{"formula": "Ni2GaAl", "sg": "P63/mmc, No. 194", "xc": "MACE-MPA-0 (machine-learned potential)", "volume of the conventional unit cell (8 atoms) [Å³]": 105.2}
{"formula": "KNb12C6O6", "sg": "P-31m, No. 162", "xc": "r2SCAN", "volume of the conventional unit cell (Z = 1) [Å³]": 357.2}
{"formula": "Ca3PbO5", "sg": "P-43m, No. 215", "xc": "r2SCAN+rVV10", "volume of the conventional unit cell [Å³]": 145.4, "number of formula units Z": 1}
{"formula": "ScPdAu4", "sg": "C2/m, No. 12", "xc": "PBEsol", "volume of the conventional unit cell [Å³]": 201.3, "number of formula units Z": 2}